cubic Al2La6O (space group Fm-3m) by r2SCAN meta-GGA => G 26.7 GPa, Young's modulus of elasticity 65.9 GPa, Poisson's ratio (μ) 0.24, mass per unit volume 5.80 g/cm3, inverse volume compressibility 41.5 GPa, universal elastic anisotropy index 0.03
orthorhombic perovskite sodium magnesium hydride by r2SCAN meta-GGA => G 30.9 GPa, Young's modulus of elasticity 74.0 GPa, Poisson's ratio (μ) 0.20, mass per unit volume 1.52 g/cm3, inverse volume compressibility 40.6 GPa, universal elastic anisotropy index 0.14
Sc3ZnGa2 (space group P-3m1) by r2SCAN meta-GGA => G 47 GPa, Young's modulus of elasticity 118 GPa
orthorhombic MnTc2B (space group Cmcm) by r2SCAN meta-GGA => G 128 GPa, Young's modulus of elasticity 325 GPa
rhombohedral NbRh3Ba4O12 (space group R-3m) by r2SCAN meta-GGA => G 61.1 GPa, Young's modulus of elasticity 160 GPa, Poisson's ratio (μ) 0.31, mass per unit volume 6.95 g/cm3, inverse volume compressibility 138 GPa, universal elastic anisotropy index 0.40
C10H8I3N2Sb (space group P-1) by r2SCAN+rVV10 => G 7.2 GPa, Young's modulus of elasticity 18.6 GPa, Poisson's ratio (μ) 0.30, mass per unit volume 3.03 g/cm3, inverse volume compressibility 11.9 GPa, universal elastic anisotropy index 11
orthorhombic PdCa2Sr (space group Cmcm) by r2SCAN meta-GGA => G 11.9 GPa, Young's modulus of elasticity 30.6 GPa, Poisson's ratio (μ) 0.28, mass per unit volume 3.35 g/cm3, inverse volume compressibility 22.4 GPa, universal elastic anisotropy index 0.93
tetragonal GaCuCa4 (space group I422) by r2SCAN meta-GGA => G 13.6 GPa, Young's modulus of elasticity 35.5 GPa, Poisson's ratio (μ) 0.31, mass per unit volume 2.73 g/cm3, inverse volume compressibility 30.6 GPa, universal elastic anisotropy index 0.10
Y3PdGa5 (space group P-62m) by r2SCAN meta-GGA => G 63.4 GPa, Young's modulus of elasticity 155 GPa, Poisson's ratio (μ) 0.22, mass per unit volume 6.75 g/cm3, inverse volume compressibility 92.1 GPa, universal elastic anisotropy index 0.26
NiNb4C2S4 (space group P2/m) by r2SCAN meta-GGA => G 84.4 GPa, Young's modulus of elasticity 210 GPa, Poisson's ratio (μ) 0.24, mass per unit volume 5.98 g/cm3, inverse volume compressibility 134 GPa, universal elastic anisotropy index 0.30
tetragonal Al4Mg8Ba (space group I4/mmm) by r2SCAN meta-GGA => G 32.8 GPa, Young's modulus of elasticity 79.4 GPa, Poisson's ratio (μ) 0.21, mass per unit volume 2.51 g/cm3, inverse volume compressibility 45.9 GPa, universal elastic anisotropy index 0.15
orthorhombic Sc3Sb2Te (space group Immm) by r2SCAN+rVV10 => G 44.0 GPa, Young's modulus of elasticity 109 GPa, Poisson's ratio (μ) 0.24, mass per unit volume 5.57 g/cm3, inverse volume compressibility 71.4 GPa, universal elastic anisotropy index 0.92
tetragonal Zn9AuPd2 (space group P4/mmm) by r2SCAN meta-GGA => G 34.1 GPa, Young's modulus of elasticity 93.8 GPa, Poisson's ratio (μ) 0.38, mass per unit volume 9.74 g/cm3, inverse volume compressibility 126 GPa, universal elastic anisotropy index 3.7
rhombohedral MoZrLi2O6 (space group R3) by r2SCAN+U => G 66 GPa, Young's modulus of elasticity 164 GPa
monoclinic SnTi3O8 (space group P2) by GGA-PBEsol => G 85 GPa, Young's modulus of elasticity 223 GPa
Ca2PtGa6 (space group P-3m1) by r2SCAN meta-GGA => G 29.1 GPa, Young's modulus of elasticity 77.4 GPa, Poisson's ratio (μ) 0.33, mass per unit volume 6.78 g/cm3, inverse volume compressibility 75.1 GPa, universal elastic anisotropy index 0.05